Simulation summary

According to r2SCAN, Ca3P3N7 in P2/c has an elastic tensor component C44 of 25.1 GPa, an elastic tensor component C55 of 107 GPa, an elastic tensor component C66 of 50.6 GPa, an elastic tensor component C15 of -35.2 GPa, an elastic tensor component C25 of 15.9 GPa and an elastic tensor component C35 of -52.1 GPa. According to HSE06, P on Si's site next to a vacancy of Si in zinc-blende SiGe in F-43m (an ordered alloy) (remark: P_Si–v_Si(+1) can rearrange into a lower defect; P_Si–v_Si can rearrange into a lower defect; shallow levels aren't counted) has a highest stable charge state of 1 e. At the r2SCAN+rVV10 level, TbErNCl3 in C2/m shows an atomic volume of 21.9 Å³/atom. According to r2SCAN, a dilute O solute in Tm6Ta5C11 in C2/m has a ΔH_sol(O on C site) of -7.16 eV, an enthalpy of solution of O substituting for C at the solubility limit of -0.33 eV and a volume change per O atom substituting for C of 0.2 Å3. At the r2SCAN+rVV10 level, hexagonal GeSb4Te7 in P-3m1 (remark: without LO-TO splitting) shows a maximum zone-center phonon frequency (no LO-TO splitting) of 175 cm^-1. According to r2SCAN with HSE06 band edges, C_i in MgB2C2 in Cmce (remark: further charges may be stable) has a ZPL position for electron capture by a center of charge 0 of 1.15 eV, a Franck–Condon shift for electron capture at charge 0 of 0.21 eV, a mean phonon energy of the q → q − 1 electron-capture transition with q = 0 of 99 meV, a S (Huang–Rhys, lower bound) for e⁻ capture at q = 0 of 2.1, a classical barrier for nonradiative electron capture in the 0 charge state of 1.04 eV and a peak photon energy emitted if electron capture by the 0 charge state is radiative of 0.94 eV. According to r2SCAN, Sr3InN3 in P63/m has an elastic tensor component C11 of 126 GPa, an elastic tensor component C12 of 39.5 GPa, an elastic tensor component C13 of 38.4 GPa, an elastic tensor component C33 of 126 GPa and an elastic tensor component C44 of 40.4 GPa. According to HSE06 + SOC, electrons in Sr3Ga3SbSi2O14 in P321 has a (PF/τ)_max (300 K) of 2.7 ×10¹⁰ W/(m K² s), a (PF/τ)_max (600 K) of 7.4 ×10¹⁰ W/(m K² s) and a (PF/τ)_max (900 K) of 13 ×10¹⁰ W/(m K² s). According to r2SCAN+rVV10, BaTaNbS6 in P3 has an energy above the hull (EAH) of 69 meV/atom, a cohesion energy of 5.35 eV/atom, a crystal density of 4.57 g/cm3 and a spin-orbit-corrected formation energy per atom of -1.376 eV/atom. According to HSE06, V_La in LaYTe3 in Cmcm (remark: further charges may be stable) has a double acceptor level (-1/-2) above Ev of 0.44 eV, a double acceptor level (-1/-2) below Ec of 0.13 eV, a triple acceptor level (-2/-3) above Ev of 0.51 eV and a triple acceptor level (-2/-3) below Ec of 0.06 eV. At the r2SCAN+rVV10 level, Zr2TaGe2 in P4/mbm shows a bulk modulus of 160 GPa. At the r2SCAN level, Pd5AuZn6 in Cmmm shows a lightness (L*) of 80, an a* value of 4, a yellowness (b*) of 11 and a C*ab of 12.